r²SCAN predicts that Sc2TiNi9 (space group P4/mmm, tetragonal) has a magnetisation of 0.092 T and a spin polarisation at Fermi level of -82 %.
r²SCAN gives CoMn2Se4 (space group C2/m, monoclinic) a magnetisation of 0.79 T and a spin polarisation at Fermi level of 100 %.
r2SCAN+rVV10 gives BaNiNpSe3 (space group Cmcm, orthorhombic) a magnetisation of 0.23 T and a spin polarisation at Fermi level of 100 %.
r²SCAN predicts that TaVMoIr (space group F-43m, cubic) has a magnetisation of 0.14 T and a spin polarisation at Fermi level of 65 %.